Calculated properties

When ZrTe in Fm$\bar{3}$m is calculated with HSE, the volume of the conventional unit cell (8 atoms) is 197.5 Å³.